Simulation summary

## SrIn₂I₄ in C2/m, at 2 GPa
r2SCAN+SOC results
calculated lowest direct bandgap: 2.547 eV